HSE06 gives Pt4Pd3Au5 (space group Cm) (remark: doubtful) an energy of mixing from PtPd2 and PtAu2 in the P-3m1 structure of -40.17 meV/atom.